Simulation summary

Crystal & Symmetry & Method & Unscreened plasma energy of free electrons [eV] & Interband onset [eV] & Plasmonic quality −ε1/ε2 at 633 nm & Sunlight absorbed by an opaque piece [%] & Daylight through a 10 nm film [%] & Mean interband ε2 from 800 to 2500 nm \\
\hline
palladium thallium hydride Pd₃TlH & Pm3̄m, No. 221 & r2SCAN & 2.72 & 0.71 & 0.47 & 38 & 16 & 17 \\